[HSE06] ScGa7N8 (Cm), Mg on Ga's site, site 4b at 0.25 0.25 0.5 (remark: further charges may be stable): ε(−/0) − Ev = 0.43 eV, Ec − ε(−/0) = 2.95 eV
[r²SCAN] GaRh3O6 (P2/m): relative change in magnetic moment per unit volumetric strain, (dM/M)/(dV/V) = 2.57, bulk modulus B = 226 GPa
[r²SCAN] MnPtPaO6 (C2/c): maximum integrated spin magnetization within an atomic sphere = 3.31 μB, total energy of the lowest non-AM ordering minus that of the lowest AM ordering = -13 meV per magnetic atom
[r2SCAN+rVV10] Eu3HgO (Pm-3m): mean Bader charge on europium atoms = 1.13 e, mean Bader charge on mercury atoms = -1.92 e, mean Bader charge on oxygen atoms = -1.48 e